Crystal; Space group; Method; Remark; top zone-centre optical mode [cm-1]
tungsten oxytetrachloride; P-1; PET-OMAD-S+D3(BJ) (machine-learned potential); without LO-TO splitting; 1017